Simulation summary

Formula	Space group	Functional	Remark	Result
ScAuSrSe3	P21/m	HSE06 + SOC	-	undoped conductivity over relaxation time (300 K) 8.8e-05 ×10¹⁸ per Ω m s; undoped conductivity over relaxation time (600 K) 0.033 ×10¹⁸ per Ω m s; undoped conductivity over relaxation time (900 K) 0.30 ×10¹⁸ per Ω m s
NbCu3Te3S	R3m	HSE06 + SOC	-	undoped conductivity over relaxation time (a, 900 K) 0.0017 ×10¹⁸ per Ω m s; undoped conductivity over relaxation time (c, 900 K) 0.0012 ×10¹⁸ per Ω m s
stannite Cu2ZnGeS4	I-42m	HSE06 + SOC	-	undoped conductivity over relaxation time (a, 900 K) 0.00024 ×10¹⁸ per Ω m s; undoped conductivity over relaxation time (c, 900 K) 0.00021 ×10¹⁸ per Ω m s
Ga2Sr3As4	C2/c	r2SCAN + SOC	-	undoped conductivity over relaxation time (best conducting, 600 K) 0.00019 ×10¹⁸ per Ω m s; undoped conductivity over relaxation time (best conducting, 900 K) 0.011 ×10¹⁸ per Ω m s; undoped conductivity over relaxation time (second, 600 K) 0.00013 ×10¹⁸ per Ω m s; undoped conductivity over relaxation time (second, 900 K) 0.0075 ×10¹⁸ per Ω m s; undoped conductivity over relaxation time (third, 600 K) 8.9e-05 ×10¹⁸ per Ω m s; undoped conductivity over relaxation time (third, 900 K) 0.0055 ×10¹⁸ per Ω m s
Ca3GeN3	R-3	r2SCAN + SOC	The undoped crystal's own electrons and holes change the coefficient by 10 μV/K or more up to 10¹⁸ per cm³ at 600 K and up to 10¹⁹ at 900 K, and the second set's often at heavier doping and lower temperature too. Those values, of which some even have their sign reversed, hang on the gap, and on giving electrons and holes the same relaxation time. r2SCAN usually makes a gap too narrow. HSE06 gives these bands a gap of 1.26 eV	undoped conductivity over relaxation time (600 K) 0.0037 ×10¹⁸ per Ω m s; undoped conductivity over relaxation time (900 K) 0.081 ×10¹⁸ per Ω m s
SnMg2SiAs4	I-4	r2SCAN + SOC	-	undoped conductivity over relaxation time (a, 900 K) 0.00048 ×10¹⁸ per Ω m s; undoped conductivity over relaxation time (c, 900 K) 0.00046 ×10¹⁸ per Ω m s
BiSiTe3	R-3	r2SCAN + SOC	The undoped crystal's own electrons and holes change the coefficient by 10 μV/K or more up to 10¹⁹ per cm³ at 600 K and up to 10¹⁹ at 900 K, and the second set's often at heavier doping and lower temperature too. Those values, of which some even have their sign reversed, hang on the gap, and on giving electrons and holes the same relaxation time. r2SCAN usually makes a gap too narrow. HSE06 gives these bands a gap of 0.39 eV	undoped conductivity over relaxation time (300 K) 0.0025 ×10¹⁸ per Ω m s; undoped conductivity over relaxation time (600 K) 0.13 ×10¹⁸ per Ω m s; undoped conductivity over relaxation time (900 K) 0.67 ×10¹⁸ per Ω m s
NiNbAs	Pnma	HSE06 + SOC	-	undoped conductivity over relaxation time (a, 300 K) 77 ×10¹⁸ per Ω m s; undoped conductivity over relaxation time (a, 600 K) 94 ×10¹⁸ per Ω m s; undoped conductivity over relaxation time (a, 900 K) 120 ×10¹⁸ per Ω m s; undoped conductivity over relaxation time (b, 300 K) 74 ×10¹⁸ per Ω m s; undoped conductivity over relaxation time (b, 600 K) 87 ×10¹⁸ per Ω m s; undoped conductivity over relaxation time (b, 900 K) 100 ×10¹⁸ per Ω m s